Ga3 Sn1 Sr2 Zn4 (P-4m2, No. 115), under an applied pressure of 4 GPa by r2SCAN meta-GGA => DOS near E_F (about ±0.2 eV) 0.312 states/eV per atom
Ir1 Pt1 Ti4 (P4/mmm, No. 123) by r2SCAN+D3(BJ)-ATM+SOC => DOS near E_F (about ±0.2 eV) 0.493 states/eV per atom
Ni3 Pd1 Sn3 (Cm, No. 8) by HSE06 hybrid DFT => DOS near E_F (about ±0.2 eV) 0.414 states/eV per atom
Al1 Cu2 Ga5 La2 (Amm2, No. 38), +1.2% [001] uniaxial strain by DFT (PBEsol) => DOS near E_F (about ±0.2 eV) 0.330 states/eV per atom, strain energy E_s 0.810 meV per atom, axial stress under uniaxial loading (tensile positive) 1.103 GPa
C1 Cu2 Ni6 (Fm-3m, No. 225) by MS-PBEl => DOS near E_F (about ±0.2 eV) 0.990 states/eV per atom
Fe1 Mn5 (Cm, No. 8), (100)-plane biaxial strain: +0.8% by HSEsol => DOS near E_F (about ±0.2 eV) 0.827 states/eV per atom
Sn2C (I-4m2) by SOGGA11 => DOS near E_F (about ±0.2 eV) 0.369 states/eV per atom
Cu1 Mg1 Sc1 Zn1(110) slab (F-43m, No. 216), 9.0 Å thin film by r2SCAN meta-GGA (remark: doubtful) => DOS near E_F (about ±0.2 eV) 0.501 states/eV per atom
Ba1 Ga2 Si2(100) slab (Cmcm, No. 63), 8.5 Å thin film by DFT-LDA => DOS near E_F (about ±0.2 eV) 0.279 states/eV per atom
Te2 Zr1 (R-3m, No. 166) by rVV10 => DOS near E_F (about ±0.2 eV) 0.303 states/eV per atom, mean Fermi speed 4.527 10⁵ m/s
Fe3 Ge2(10-11) slab (R-3m, No. 166), 8.3 Å thin film by r2SCAN meta-GGA => DOS near E_F (about ±0.2 eV) 0.559 states/eV per atom, spin polarization near the Fermi level -14.15 %, largest atomic spin magnetic moment 2.914 μB
Co1 Pt1 Rh1 V1 (Pmmm, No. 47) by DFT (PBEsol) => DOS near E_F (about ±0.2 eV) 0.815 states/eV per atom, mean Fermi speed 2.812 10⁵ m/s, largest atomic spin magnetic moment 0.862 μB, magneto-crystalline anisotropy energy per atom (positive values indicate an easy axis) -0.235 meV per atom, E_MCA/V (easy axis positive) -2.942 MJ/m³, m_L (most magnetic element) 0.012 μB
CdZnGe2Bi4 (I-4) by DFT (PBEsol) => DOS near E_F (about ±0.2 eV) 0.132 states/eV per atom
Hg1 Mn3 S3 Te1 (Pmm2, No. 25) by optB86b-vdW (remark: not the ground state) => DOS near E_F (about ±0.2 eV) 0.283 states/eV per atom, spin polarization near the Fermi level -37.62 %, largest atomic spin magnetic moment 4.343 μB
TiRu5Al4 (P4/mmm), at 10 GPa by WC => DOS near E_F (about ±0.2 eV) 0.732 states/eV per atom
beta-Sn (I41/amd), -0.8% biaxial strain in the (100) plane by OFR2 => DOS near E_F (about ±0.2 eV) 0.455 states/eV per atom, mean Fermi speed 12.82 10⁵ m/s, strain energy E_s 0.763 meV per atom, avg. in-plane stress (+ = tension) -0.706 GPa